Compound	Space group	Case	expt.	Method	Calculated energy gap [eV]
chlorogermane	Cmc2_1	-	-	HSE06+D3	6.15
Zr4B33	P-3m1	treated as non-magnetic	-	r2SCAN meta-GGA	0.00
Pt3SSe5	Cm	-	-	r2SCAN+rVV10	0.00
RbTlIn2Cl4	P2/m	-	-	PBEsol0+SOC	3.17
Li8NbO6	P-1	-	-	HSE06 hybrid DFT	1.95
Nb2SnB	P6_3/mmc	-	-	r2SCAN meta-GGA	0.00
WRh	Pmma	-	WRh (phase not stated): band gap = 0 eV (a metal, no gap)	r2SCAN meta-GGA	0.00
ZnCdHg2S4	I-4	-	-	evGW0@r2SCAN	1.40
Ba5Sr4Ca3	P-1	-	-	r2SCAN meta-GGA	0.00
ZnBe2Te3	Cc	-	-	HSE06 hybrid DFT	2.74
Zr2Co2Zn	Immm	-	-	r2SCAN meta-GGA	0.00
VMoB2	Cm	-	-	r2SCAN meta-GGA	0.00
Zn2SnSiN4	Pc	-	-	HSE06 hybrid DFT	2.89
CaMgSi2P4	I-4	-	-	HSE06 hybrid DFT	1.72
ZnSnAsP	I2_12_12_1	uniaxial [100] strain of +2.4%	-	HSE06 hybrid DFT	1.08
InAl11O17	P6_3/mmc	(10-10) biaxial strain, ε = +2%	-	HSE06 hybrid DFT	4.76